Calculated properties

TiSi3NbC5 (P3m1), +0.5% uniaxial strain along [0001] by r2SCAN => mean transverse strain -0.111 %
TiW2Mo4Al (R3m), uniaxial [0001] strain of -1% by r2SCAN => mean transverse strain 0.310 %
CuScSeTe (R3m), uniaxial [11-20] strain of -1.5% by r2SCAN => mean transverse strain 0.604 %
CsRbLa2O4 (P-6m2), uniaxial [1-100] strain of -3% by HSE06 => mean transverse strain 0.835 %